| Crystal | Symmetry | Case | Theory | Result |
|---|---|---|---|---|
| spinel TiS2 | - | strained +1.12% in shear between [001] and [110] | r2SCAN meta-GGA | mean distance to the closest neighbouring atom 2.426 Å; shortest bond length from Ti to its first coordination sphere 2.424 Å; longest Ti bond length in the first coordination shell 2.431 Å |
| YAlO3 | Imma, #74 | uniaxial ε_[100] = -3%, ε_⊥ = 0 | r2SCAN meta-GGA | mean distance to the closest neighbouring atom 1.939 Å; shortest bond length from Y to its first coordination sphere 2.226 Å; longest Y bond length in the first coordination shell 2.329 Å |
| Co2PdFe4 | I4mm, #107 | +1.6% equibiaxial strain in (110), other strain components zero | r2SCAN meta-GGA | mean distance to the closest neighbouring atom 2.480 Å; shortest bond length from Fe to its first coordination sphere 2.425 Å; longest Fe bond length in the first coordination shell 2.969 Å |
| NiTeSe | Pmn21, #31 | in the unit cell of PdTeSe | r2SCAN meta-GGA | mean distance to the closest neighbouring atom 2.626 Å; ⟨d_NN⟩ (Ni site, 6-fold coordination) 2.675 Å |